Task: estimate the r2SCAN+rVV10 result for SrSnS2 (R-3m).
Answer: magnetic moment 0.00 μB per formula unit

Q: What does r2SCAN meta-GGA give for Ta2FeCo (Amm2)?
A: The magnetic moment is 0.11 μB per formula unit.

Q: What does r2SCAN meta-GGA give for KVSn3O8 (Cm) (remark: another spin order may be lower)?
A: The magnetic moment is 2.00 μB per formula unit.

Task: estimate the r2SCAN meta-GGA result for Li2ScPd2As2 (R-3m).
Answer: magnetic moment 0.00 μB per formula unit

Q: What does HSE06 hybrid DFT give for AgLiMnAsTe4 (I-4) (remark: another spin order may be lower)?
A: The magnetic moment is 4.01 μB per formula unit.

Q: What does r2SCAN meta-GGA give for AuReN2 (P63/mmc)?
A: The magnetic moment is 0.00 μB per formula unit.

Task: estimate the r2SCAN+D4 result for Si5Br12 (R3).
Answer: magnetic moment 0.00 μB per formula unit

Task: estimate the DFT (PBEsol) result for YZrNbN3 (P3m1).
Answer: magnetic moment 0.00 μB per formula unit

Q: What does r2SCAN+U give for Fe3O4 (Cmcm)?
A: The magnetic moment is 0.00 μB per formula unit.

Q: What does r2SCAN+U give for CuO (P3221)?
A: The magnetic moment is 0.00 μB per formula unit.

Task: estimate the r2SCAN+U result for Zn2FeWO6 (P1).
Answer: magnetic moment 0.00 μB per formula unit

Task: estimate the r2SCAN meta-GGA result for YOs2SiC (Cmcm).
Answer: magnetic moment 0.00 μB per formula unit

Q: What does r2SCAN+rVV10 give for Cd4TeSe3 (P-43m)?
A: The magnetic moment is 0.00 μB per formula unit.

Task: estimate the HSE06 hybrid DFT result for CsInWO4Br2 (C2/m).
Answer: magnetic moment 0.00 μB per formula unit

Task: estimate the DFT (PBE) result for AgAlCr4S8 (F-43m) (remark: other calculations of this phase find no net moment).
Answer: magnetic moment 12.00 μB per formula unit

Task: estimate the DFT (PBEsol) result for CrRh3 (Pm-3m) (remark: other calculations of this phase find no net moment).
Answer: magnetic moment 1.17 μB per formula unit